Simulation summary

Pt5ZnP (#123) was studied in r2SCAN, where its resistivity at 300 K with current parallel to a equals 19 uOhm cm and its resistivity ρ_c at T = 300 K equals 20 uOhm cm.
BaIr2B2 (#139) was studied in HSE06 + spin-orbit coupling, where its intrinsic a-axis conductivity per unit relaxation time (σ_a/τ) at T = 300 K equals 250 ×10¹⁸ per Ω m s, its intrinsic a-axis conductivity per unit relaxation time (σ_a/τ) at T = 600 K equals 250 ×10¹⁸ per Ω m s, its intrinsic a-axis conductivity per unit relaxation time (σ_a/τ) at T = 900 K equals 250 ×10¹⁸ per Ω m s, its c-axis electrical conductivity per relaxation time σ/τ of the undoped material at 300 K equals 130 ×10¹⁸ per Ω m s, its c-axis electrical conductivity per relaxation time σ/τ of the undoped material at 600 K equals 130 ×10¹⁸ per Ω m s and its c-axis electrical conductivity per relaxation time σ/τ of the undoped material at 900 K equals 130 ×10¹⁸ per Ω m s.
Within r2SCAN, Pd9AlSn2 (#123) is found to have an elastic stiffness constant C11 of 207 GPa, an elastic stiffness constant C12 of 155 GPa, an elastic stiffness constant C13 of 152 GPa, an elastic stiffness constant C33 of 207 GPa, an elastic stiffness constant C44 of 76.2 GPa and an elastic stiffness constant C66 of 76.1 GPa.
C8H18BBr2NO2 (#2) was studied in r2SCAN+rVV10, where its C 2p electron count per atom (filled states) equals 3.0, its VBM-referenced center of mass of the occupied C 2p partial DOS equals -4.41 eV, its H 1s electron count per atom (filled states) equals 0.7, its VBM-referenced center of mass of the occupied H 1s partial DOS equals -4.70 eV, its B 2p electron count per atom (filled states) equals 1.6 and its VBM-referenced center of mass of the occupied B 2p partial DOS equals -3.98 eV.